DFT results

| Formula | Space group | Functional | Unit cell volume [Å³] | Number of formula units Z |
|---|---|---|---|---|
| Nb2HfN3 | I4/mmm | PW91 | 135.5 | 2 |